First-principles data

formula & theory & remark & result \\
\hline
Cmc21 Sr2Nb2O7(010)/F-43m AlP(100), fit 2 & r2SCAN+rVV10 with HSE06 band edges & - & valence offset (film less substrate) -2.90 eV; conduction offset (film less substrate) -1.11 eV \\
R3m GeTe(11-20) on P63mc BeO(11-20) & r2SCAN+rVV10 with HSE06 band edges & - & valence offset (film less substrate) 3.77 eV; conduction offset (film less substrate) -5.12 eV \\
Pbca HfO2(010) on P21/m HfSe3(001) & r2SCAN+rVV10 with HSE06 band edges & - & valence offset (film less substrate) -2.35 eV; conduction offset (film less substrate) 2.83 eV \\
Cmc21 BaMgF4(010)/Pn-3m Cu2O(110) & r2SCAN+rVV10 with HSE06 band edges & - & valence offset (film less substrate) -5.20 eV; conduction offset (film less substrate) 2.31 eV \\
Fm-3m PbF2(111) on P2/c ScTaO4(010), fit 3 & r2SCAN+rVV10 with HSE06 band edges & - & valence offset (film less substrate) 0.0747 eV; conduction offset (film less substrate) -0.289 eV \\
Fddd Sc2Se3(001)/Cmcm TlI(001) & r2SCAN+rVV10 with HSE06 band edges & - & valence offset (film less substrate) 0.71 eV \\
Imma Zn2SnO4(001) [spinel (100)] on Pnnm RuSb2(010) & r2SCAN+rVV10 with HSE06 band edges & - & valence offset (film less substrate) -1.23 eV; conduction offset (film less substrate) 1.07 eV \\
I4/m Ba2CaWO6(112)/F-43m SiC(110) & r2SCAN+rVV10 with HSE06 band edges & - & valence offset (film less substrate) -2.70 eV; conduction offset (film less substrate) -0.676 eV \\
Pnna BiNbO4(010)/P21 HfZrO4(10-2) [ferroelectric hafnia (210)] & r2SCAN+rVV10 with HSE06 band edges & - & valence offset (film less substrate) 0.277 eV; conduction offset (film less substrate) -1.30 eV \\
P-43m Cu3NbS4(110)/P63mc AlN(11-20) & r2SCAN+rVV10 with HSE06 band edges & - & valence offset (film less substrate) 0.912 eV; conduction offset (film less substrate) -2.15 eV \\
C2/c GdNbO4(110) on F-43m BAs(110) & r2SCAN+rVV10 with HSE06 band edges & 4f levels left out & valence offset (film less substrate) -2.34 eV; conduction offset (film less substrate) 1.09 eV \\
I-42d CuInS2(110)/Fm-3m RbCl(110) & r2SCAN+rVV10 with HSE06 band edges & - & valence offset (film less substrate) 3.13 eV; conduction offset (film less substrate) -1.97 eV \\
R-3m YOF(0001)/P-1 CaGe2O5(100) & r2SCAN+rVV10 with HSE06 band edges & - & valence offset (film less substrate) 0.755 eV; conduction offset (film less substrate) 2.74 eV \\
F-43m AlP(110)/Fm-3m LiH(100), fit 2 & r2SCAN+rVV10 with HSE06 band edges & - & valence offset (film less substrate) 0.651 eV; conduction offset (film less substrate) -1.05 eV \\
P-3m1 Sm2O2S(0001)/Cmcm Ta3N5(001) & r2SCAN+rVV10 with HSE06 band edges & 4f levels left out & valence offset (film less substrate) -0.615 eV; conduction offset (film less substrate) 1.08 eV \\
P-3m1 HfS2(0001)/Fd-3m Ge(111) & r2SCAN+rVV10 with HSE06 band edges & - & valence offset (film less substrate) -0.90 eV; conduction offset (film less substrate) 0.27 eV \\
R-3m RbLaO2(10-14)/Pnma BaCl2(001) & r2SCAN+rVV10 with HSE06 band edges & - & valence offset (film less substrate) 1.52 eV; conduction offset (film less substrate) 0.0185 eV \\
Fd-3m Y2Ti2O7(100)/P2/c ScTaO4(010) & r2SCAN+rVV10 with HSE06 band edges & - & valence offset (film less substrate) -0.61 eV; conduction offset (film less substrate) -1.90 eV \\
R-3 MgTiO3(0001)/P63mc CdSe(0001)A & r2SCAN+rVV10 with HSE06 band edges & - & valence offset (film less substrate) -2.86 eV; conduction offset (film less substrate) 0.949 eV \\
Pm-3m CsCl(110)/I-42d CuGaSe2(110) & r2SCAN+rVV10 with HSE06 band edges & - & valence offset (film less substrate) -3.85 eV; conduction offset (film less substrate) 1.37 eV \\
P63mc CdBr2(0001) [4H polytype]/R-3m Ge4As2Te7(0001) & r2SCAN+rVV10 with HSE06 band edges & - & valence offset (film less substrate) -3.41 eV; conduction offset (film less substrate) 0.313 eV \\
Cmc21 Sr2Nb2O7(010)/Pnma SrY2O4(001) & r2SCAN+rVV10 with HSE06 band edges & - & valence offset (film less substrate) -1.19 eV; conduction offset (film less substrate) -2.44 eV \\
Pmc21 AlGaN2(010) [wurtzite (10-10)]/I41/amd YVO4(110) & r2SCAN+rVV10 with HSE06 band edges & - & valence offset (film less substrate) 2.34 eV; conduction offset (film less substrate) 2.27 eV \\
P63/mmc BN(0001)/I41/amd BaCu2O2(101) & r2SCAN+rVV10 with HSE06 band edges & - & valence offset (film less substrate) -3.07 eV; conduction offset (film less substrate) -0.137 eV \\
P-3m1 CaI2(0001)/P-3m1 Mg3Sb2(0001), fit 2 & r2SCAN+rVV10 with HSE06 band edges & - & valence offset (film less substrate) -3.63 eV; conduction offset (film less substrate) 0.129 eV \\
P2/c InTaO4(110)/Immm CsS(101) & r2SCAN+rVV10 with HSE06 band edges & - & valence offset (film less substrate) -2.60 eV; conduction offset (film less substrate) 0.0548 eV \\
I-42d CuGaS2(101) on P21/c Sr2B2O5(100) & r2SCAN+rVV10 with HSE06 band edges & - & valence offset (film less substrate) 2.57 eV; conduction offset (film less substrate) -1.42 eV \\
I-42d CuGaSe2(110) on F-43m CuCl(110) & HSE & this method missed its lab check & valence offset (film less substrate) 0.35 eV; conduction offset (film less substrate) -0.63 eV \\
Pmn21 Cu2HgSiS4(010)/I4/mmm Dy2O2Te(101) & r2SCAN+rVV10 with HSE06 band edges & 4f levels left out & valence offset (film less substrate) -1.12 eV; conduction offset (film less substrate) -1.15 eV \\
P4/nmm LaOF(001) on Pnnm FeAs2(101) & r2SCAN+rVV10 with HSE06 band edges & - & valence offset (film less substrate) -2.26 eV; conduction offset (film less substrate) 2.81 eV \\
Pnna BiNbO4(010)/R-3c Al6Ge5(10-11) & r2SCAN+rVV10 with HSE06 band edges & - & valence offset (film less substrate) -2.93 eV \\
Fm-3m LiCl(100)/F-43m GaP(100) & r2SCAN+rVV10 with HSE06 band edges & - & valence offset (film less substrate) -3.32 eV; conduction offset (film less substrate) 2.36 eV \\